Simulation summary

SnSi (space group P21)
functional: DFT-PBEsol
cell volume: 282.4 Å³
number of atoms in the cell: 12